Simulation summary

When SiSn [No. 194] is calculated with PBEsol, the conventional cell volume is 87.73 Å³ and the number of atoms in the cell is 4.

We ran HSE06 on MnBi2 [No. 58] (remark: not the ground state; doubtful: it relaxed to a cell whose proportions differ from the given one's by over 8%) and found that its conventional cell volume is 170.6 Å³ and its number of atoms in the cell is 6.

We ran PBEsol on Cd2SiGePAs3 [No. 1] and found that its conventional cell volume is 188.7 Å³ and its number of atoms in the cell is 8.

When HfMn2Ga4 [Immm] is calculated with r2SCAN (remark: doubtful), the conventional cell volume is 223.0 Å³ and the number of formula units Z is 2.

When 3C-SiC [F-43m] is calculated with vdW-DF-cx, the conventional cell volume is 83.44 Å³, the number of formula units Z is 4 and the volume per atom is 10.43 Å³.

When wurtzite ZnS [No. 186] is calculated with r2SCAN, the conventional cell volume (4 atoms) is 78.36 Å³.

We ran PBEsol on HgGaAlSe3Te [No. 1] and found that its conventional cell volume is 189.1 Å³, its number of formula units Z is 1 and its volume per atom is 27.02 Å³.

We ran PBEsol on rutile SnO2 [P42/mnm] and found that its conventional cell volume is 73.28 Å³ and its number of atoms in the cell is 6.

When cubic Li3Bi is calculated with MACE-MPA-0 (machine-learned potential), the conventional cell volume is 303.9 Å³ and the number of atoms in the cell is 16.

When BaLaAl4 [No. 191] is calculated with r2SCAN, the conventional cell volume (Z = 1) is 172.0 Å³.

We ran r2SCAN on Pt5AgSe [P4/mmm] and found that its conventional cell volume is 115.6 Å³, its number of atoms in the cell is 7 and its volume per atom is 16.52 Å³.

When ThRhGa [No. 189] is calculated with r2SCAN, the conventional cell volume is 182.9 Å³, the number of formula units Z is 3 and the volume per atom is 20.32 Å³.

When HgSb2O6 [No. 162] is calculated with SevenNet-l3i5+D3(BJ) (machine-learned potential), the conventional cell volume (9 atoms) is 122.2 Å³ and the volume per atom is 13.58 Å³.

We ran r2SCAN on Rb2NiMn2O6 [No. 12] and found that its conventional cell volume is 290.4 Å³ and its number of formula units Z is 2.

When Au2SnSb [R-3m] is calculated with PET-OMAD-S (machine-learned potential), the conventional cell volume (hexagonal axes, Z = 3) is 269.8 Å³ and the volume per atom is 22.48 Å³.

When CaZnGa3 [I-4m2] is calculated with PBEsol, the conventional cell volume (Z = 2) is 187.3 Å³.

When Rb2SnSi2O7 [No. 166] is calculated with PBE, the conventional cell volume (hexagonal axes) is 537.1 Å³ and the number of formula units Z is 3.

We ran r2SCAN0 on Y3Tl3S3TeSe2 [No. 8] and found that its conventional cell volume is 686.7 Å³, its number of formula units Z is 2 and its volume per atom is 28.61 Å³.

When LiTl2AgF8 [No. 2] is calculated with r2SCAN, the conventional cell volume is 165.0 Å³, the number of atoms in the cell is 12 and the volume per atom is 13.75 Å³.

When SrTaTe3 [No. 194] is calculated with PBEsol, the conventional cell volume is 300.8 Å³ and the number of formula units Z is 2.

We ran r2SCAN+rVV10 on In4SnSe8 [No. 160] and found that its conventional cell volume (hexagonal axes, 39 atoms) is 1051 Å³ and its volume per atom is 26.94 Å³.

When C54-TiSi2 is calculated with LDA, the conventional cell volume (24 atoms) is 323.4 Å³.

We ran r2SCAN+rVV10 on CoMn3Se4 [I-42m] and found that its conventional cell volume is 377.3 Å³ and its number of atoms in the cell is 16.

We ran PET-OMat-S (machine-learned potential) on A15 Nb3Ge [No. 223] and found that its conventional cell volume (8 atoms) is 138.3 Å³.

When Sr2PbTiO6 [No. 38] is calculated with PBEsol, the conventional cell volume (Z = 2) is 285.8 Å³.

When ZrS [No. 129] is calculated with PET-OMAD-S (machine-learned potential), the conventional cell volume is 68.95 Å³, the number of atoms in the cell is 4 and the volume per atom is 17.24 Å³.

When Li4MnSbO6 [No. 5] is calculated with r2SCAN+U, the conventional cell volume is 223.2 Å³, the number of formula units Z is 2 and the volume per atom is 9.300 Å³.

When VReOF5·4H2O [No. 4] is calculated with r2SCAN+U+rVV10, the conventional cell volume (Z = 2) is 358.0 Å³ and the volume per atom is 8.950 Å³.

When LiLuS2 [I41/amd] is calculated with PET-OMAD-S (machine-learned potential), the conventional cell volume (Z = 4) is 300.2 Å³ and the volume per atom is 18.76 Å³.

We ran MACE-MPA-0 (machine-learned potential) on In4Ni4BiSb3 [No. 215] and found that its conventional cell volume (12 atoms) is 255.7 Å³.

When W3Au2C2 [No. 194] is calculated with r2SCAN, the conventional cell volume (Z = 2) is 184.7 Å³.

When GaAlIn2PAs3 [No. 25] is calculated with AM05, the conventional cell volume (8 atoms) is 198.2 Å³.